{"compound": "Br4CdCs2I2Mg", "space_group": "I4/mmm, #139", "method": "MACE-MPA-0+D3(BJ) (machine-learned potential)", "unit-cell volume [Å³]": 710.1, "number of formula units Z": 2}
{"compound": "CMgTi2", "space_group": "R-3m, #166", "method": "HSEsol", "unit-cell volume (hexagonal axes, 12 atoms) [Å³]": 178.1}
{"compound": "rock-salt YN", "space_group": "Fm-3m", "method": "revPBE+D3", "unit-cell volume [Å³]": 114.8, "number of formula units Z": 4, "volume per atom [Å³]": 14.35}
{"compound": "Ga2Ni", "space_group": "P4/mmm, #123", "method": "LDA", "unit-cell volume (Z = 1) [Å³]": 43.00}
{"compound": "K2SnTe5", "space_group": "I4/mcm, #140", "method": "r²SCAN", "unit-cell volume (Z = 4) [Å³]": 1146}
{"compound": "SbGaAlAs3", "space_group": "C2221", "method": "HSE06", "unit-cell volume [Å³]": 603.0, "number of atoms in the cell": 24}
{"compound": "Al16La2Ni9", "space_group": "Immm, #71", "method": "r²SCAN", "unit-cell volume [Å³]": 803.0, "number of atoms in the cell": 54}
{"compound": "AsBiCoPd", "space_group": "Pmm2, #25", "method": "r²SCAN", "unit-cell volume (Z = 2) [Å³]": 144.5}
{"compound": "AuInNi", "space_group": "F-43m, #216", "method": "MS2", "unit-cell volume (Z = 4) [Å³]": 212.3}
{"compound": "IrRh3Sc4", "space_group": "Im-3m, #229", "method": "r²SCAN", "unit-cell volume [Å³]": 264.8, "number of formula units Z": 2}
{"compound": "WAl5", "space_group": "R32", "method": "EAM (force field)", "remark": "doubtful: it relaxed to a cell whose proportions differ from the given one's by over 8%", "unit-cell volume (hexagonal axes) [Å³]": 306.6, "number of atoms in the cell": 18}
{"compound": "Sc4ZrN2", "space_group": "R-3m", "method": "r²SCAN", "unit-cell volume (hexagonal axes) [Å³]": 366.0, "number of formula units Z": 3}
{"compound": "IrLa6O12", "space_group": "R-3, #148", "method": "SevenNet-l3i5+D3(BJ) (machine-learned potential)", "unit-cell volume (hexagonal axes, 57 atoms) [Å³]": 905.6}
{"compound": "Ba2GdBiO6", "space_group": "C2/m", "method": "r²SCAN", "unit-cell volume [Å³]": 323.4, "number of formula units Z": 2}
{"compound": "Ta4NbMo", "space_group": "C2/m", "method": "r²SCAN", "unit-cell volume (Z = 2) [Å³]": 210.6}
{"compound": "Br24Cl12Cs12Pb11Si", "space_group": "P1, #1", "method": "r²SCAN", "unit-cell volume [Å³]": 2253, "number of atoms in the cell": 60}